DFT results

amorphous In-Sn-Al-O (cation ratio In:Sn:Al = 41:36:23) / r2SCAN+rVV10 (remark: a learned potential made the glass) / Cahill-Pohl minimum thermal conductivity at 300 K 1.0 W/(m K) / Cahill-Pohl minimum thermal conductivity at high temperature 1.1 W/(m K) / longitudinal speed of sound 5.46 km/s / transverse speed of sound 2.80 km/s
amorphous Hf-Y-Al-O (cation ratio Hf:Y:Al = 44:31:25) / r2SCAN+rVV10 (remark: a learned potential made the glass) / Cahill-Pohl minimum thermal conductivity at 300 K 0.98 W/(m K) / Cahill-Pohl minimum thermal conductivity at high temperature 1.1 W/(m K) / longitudinal speed of sound 5.29 km/s / transverse speed of sound 2.74 km/s